First-principles data

| Compound | Space group | Theory | Cell volume V (hexagonal axes) [Å³] | Number of formula units Z |
|---|---|---|---|---|
| V12Ni8GeSi3 | R-3m, no. 166 | DFT (r2SCAN) | 903.6 | 3 |